MgIn2O4 (P4122) / HSEsol / enthalpy of formation: -2.0 eV per atom
cubic Ag5Ca (F-43m) / PBEsol+D3(BJ) (remark: doubtful: it includes the strain energy of another functional's geometry) / enthalpy of formation: -0.1 eV per atom
tetragonal KNp3O12Rb4 (I4/mmm) / r²SCAN+U / enthalpy of formation: -2.6 eV per atom
Au10SnGe (P-1) / PET-OMAD-S (machine-learned potential) / enthalpy of formation: 0.0 eV per atom
tetragonal AlGaP2 (P-4m2) / r2SCAN / enthalpy of formation: -0.6 eV per atom
rhombohedral F12Pd2Sn (R-3) / r2SCAN / enthalpy of formation: -1.7 eV per atom
monoclinic AlGa3La4 (Cm) / PBEsol / enthalpy of formation: -0.5 eV per atom
rhombohedral AlAsSZn (R3m) / MACE-MPA-0 (machine-learned potential) / enthalpy of formation: -0.7 eV per atom
orthorhombic Ba2Ge2O8Ti (Cmm2) / r²SCAN+rVV10 / enthalpy of formation: -2.7 eV per atom
cubic CdLa3 (Pm-3m) / PET-MAD-S 1.6 (machine-learned potential) / enthalpy of formation: -0.2 eV per atom
skutterudite Fe4PrSb12 / r2SCAN / enthalpy of formation: -0.1 eV per atom
PbGeSiN4 (Imma) / vdW-DF-cx (remark: doubtful: it includes the strain energy of another functional's geometry) / enthalpy of formation: 0.2 eV per atom
triclinic CaO7P2V (P-1) / r²SCAN+U / enthalpy of formation: -2.8 eV per atom
tetragonal AuInZr (P-42m) / optB86b-vdW (remark: doubtful: it includes the strain energy of another functional's geometry) / enthalpy of formation: -0.3 eV per atom
D022 Al3Nb (I4/mmm) / PET-OMAD-S (machine-learned potential) / enthalpy of formation: -0.4 eV per atom
MoPt (Pmma) / r²SCAN+rVV10 / enthalpy of formation: -0.4 eV per atom
downeyite (O2Se) / r²SCAN+rVV10 / enthalpy of formation: -0.8 eV per atom [expt.: formation enthalpy -230 kJ/mol (298 K)]
ZrMoSi (I4/mmm) / r2SCAN / enthalpy of formation: -0.7 eV per atom
rhombohedral B4Mn3O12Pb (R32) / r²SCAN+U / enthalpy of formation: -2.2 eV per atom
orthorhombic Mo2Si4TaTi (Pmm2) / PBEsol / enthalpy of formation: -0.4 eV per atom
hexagonal AgGdGe (P-62m) / vdW-DF-cx / enthalpy of formation: -0.7 eV per atom
monoclinic Au3Pd4 (C2/m) / r2SCAN / enthalpy of formation: -0.1 eV per atom
triclinic F2MgMn2O8P2 (P-1) / r²SCAN+U / enthalpy of formation: -2.6 eV per atom
monoclinic FeHf2InO6 (P2_1/c) / r²SCAN+U / enthalpy of formation: -2.9 eV per atom